DFT-r2SCAN predicts that SnMgO3 (R3c) has a net magnetic moment of 0.00 μB per formula unit.

DFT-r2SCAN predicts that Rh4GeSb2P (Pm) has a net moment of 0.00 μB/formula unit.

r2SCAN+rVV10 gives rock-salt ZrC a magnetic moment of 0.00 μB per formula unit.

r2SCAN+rVV10 predicts that AuBi15Ge16Te48 (C2) has a net magnetic moment of 0.00 μB/formula unit.